Calculated properties

compound  space group  case  theory  result
AgLa$_{2}$Zn$_{5}$  No. 63  -  DFT-r2SCAN  energy width ΔE of the hyperbolic window 0.00 eV; average interband contribution to Im(ε) in the 800–2500 nm range 51
C$_{2}$F$_{6}$Hg$_{2}$O$_{6}$Se$_{2}$  No. 2  at p = 1.5 GPa  HSE06+BSE  exciton binding energy (lowest direct state) 1.108 eV; photon energy of the first optically allowed exciton resonance 3.219 eV; 589 nm refractive index with excitonic contributions included 1.963